orthorhombic HgMgSeTe (Pmm2, No. 25) by SCAN → volume of the unit cell 122.3 Å³, number of formula units Z 1
Sc3InN4 (P2/c) by DFT-PBEsol → conventional cell volume 184.7 Å³, number of formula units Z 2
chalcopyrite magnesium silicon diphosphide (I$\bar{4}$2d, No. 122) by hybrid DFT (HSE06) → conventional cell volume (Z = 4) 331.6 Å³
hexagonal Ni$_2$W$_3$O$_8$ (P6$_3$mc, No. 186) by r²SCAN+U → unit-cell volume 287.3 Å³, number of atoms in the cell 26
TiNi2Pt (P4/mmm) by N12 → unit cell volume 50.12 Å³, number of formula units Z 1
monoclinic AgCoCl$_4$ (P2/c, No. 13) by r²SCAN+U+rVV10 → unit cell volume (Z = 2) 267.2 Å³
orthorhombic Ge$_5$Si$_4$C (Imm2, No. 44) by SevenNet-l3i5 (machine-learned potential) → cell volume V (20 atoms) 393.0 Å³
orthorhombic Na$_3$(BF$_4$)I$_2$ (Cmc2$_1$, No. 36) by DFT-PBE → unit cell volume (Z = 4) 1250 Å³, volume per atom 31.25 Å³
Au3In2Sn (C2/m) by WC (remark: doubtful: it relaxed to a cell whose proportions differ from the given one's by over 8%) → volume of the conventional unit cell 251.6 Å³, number of atoms in the cell 12
orthorhombic Zr$_3$TiSe$_4$ (Fdd2, No. 43) by DFT-PBEsol → cell volume V 1193 Å³, number of atoms in the cell 64
rhombohedral V$_2$WMo$_2$ (R$\bar{3}$m, No. 166) by DFT (r2SCAN) → unit-cell volume (hexagonal axes, Z = 3) 219.9 Å³, volume per atom 14.66 Å³
monoclinic Pd$_8$ZnSe$_2$ (Cm, No. 8) by DFT (r2SCAN) → cell volume (22 atoms) 344.3 Å³, volume per atom 15.65 Å³
trigonal Ti$_2$MoN$_3$ (P$\bar{3}$m1, No. 164) by DFT-PBE → volume of the unit cell (Z = 1) 58.84 Å³
YCuGa2 (Cmcm) by DFT (r2SCAN) → cell volume 281.3 Å³, number of atoms in the cell 16
rhombohedral CaPdCuZn (R3m, No. 160) by PET-MAD-S 1.6 (machine-learned potential) → unit cell volume (hexagonal axes) 232.3 Å³, number of formula units Z 3
trigonal MgBe$_2$P$_2$ (P$\bar{3}$m1, No. 164) by LAK → cell volume V (5 atoms) 71.25 Å³, volume per atom 14.25 Å³
monoclinic InAl$_5$N$_6$ (C2/m, No. 12) by DFT-PBE → unit-cell volume 222.9 Å³, number of formula units Z 2
orthorhombic strontium orthoplumbate (Sr$_2$PbO$_4$) (Cmce, No. 64) by SevenNet-0 (machine-learned potential) → cell volume V (Z = 4) 467.6 Å³, volume per atom 16.70 Å³
SrNi4O7 (C2/c) by PBE+U → unit cell volume (Z = 4) 685.9 Å³
orthorhombic Pd$_2$Ni$_3$ (Immm, No. 71) by DFT-PBE → volume of the unit cell 128.4 Å³, number of formula units Z 2
hexagonal Hf$_3$NbC$_2$N$_2$ (P$\bar{6}$m2, No. 187) by DFT (r2SCAN) → conventional cell volume 94.47 Å³, number of atoms in the cell 8, volume per atom 11.81 Å³
rocksalt magnesium telluride by DFT (LDA) → unit cell volume 199.5 Å³, number of formula units Z 4
orthorhombic Co$_3$Si (Pmmn, No. 59) by PET-OMat-S (machine-learned potential) → volume of the conventional unit cell 85.35 Å³, number of atoms in the cell 8
tetragonal VCoGe$_2$ (P4/nmm, No. 129) by SevenNet-0 (machine-learned potential) (remark: doubtful: it relaxed to a cell whose proportions differ from the given one's by over 8%) → conventional cell volume 110.6 Å³, number of formula units Z 2, volume per atom 13.82 Å³
orthorhombic LaTiMnB$_2$ (F222, No. 22) by DFT-PBEsol → unit cell volume (20 atoms) 294.7 Å³, volume per atom 14.73 Å³
CsCl-type iron monosilicide by DFT (r2SCAN) → volume of the conventional unit cell (Z = 1) 20.27 Å³
orthorhombic SmBS$_3$ (Pna2$_1$, No. 33) by DFT (r2SCAN) → unit cell volume 398.2 Å³, number of formula units Z 4
orthorhombic Zr$_2$SiN$_4$ (Cmmm, No. 65) by DFT (r2SCAN) → unit cell volume (28 atoms) 332.4 Å³, volume per atom 11.87 Å³
trigonal KSr$_2$Ta$_3$O$_9$ (P$\bar{3}$m1, No. 164) by DFT (r2SCAN) → unit cell volume 194.6 Å³, number of atoms in the cell 15, volume per atom 12.97 Å³
orthorhombic rhodium diantimonide (RhSb$_2$) (Pnnm, No. 58) by DFT (r2SCAN) → volume of the unit cell (Z = 2) 133.5 Å³, volume per atom 22.25 Å³
tetragonal Zr$_2$MoIn (P4/mmm, No. 123) by DFT (r2SCAN) → volume of the unit cell (Z = 1) 81.80 Å³
orthorhombic Co$_8$ZnInAl$_6$ (Fmmm, No. 69) by DFT-PBEsol → volume of the conventional unit cell 748.9 Å³, number of atoms in the cell 64, volume per atom 11.70 Å³